Simulation summary

With HSE06, we obtain for a random alloy of GdGa0.125Sc0.875O3 (Pnma) a calculated bandgap of 6.24 eV. With HSE06, we obtain for chalcopyrite CuGaTe2 a calculated bandgap of 1.32 eV. Experiment gives CuGaTe2 (I-42d) a band gap of 1.23 eV (chalcopyrite).